TlErSe2 [R-3m] by full matrix elements in PBEsol, on HSE06's bands => electron mobility from full matrix elements 19 cm²/(V s)